Calculated properties

orthorhombic Cu2SiSe2S (Cmc21) / strained cells' stresses (r2SCAN) / longitudinal elastic modulus (AMSET input): 122 GPa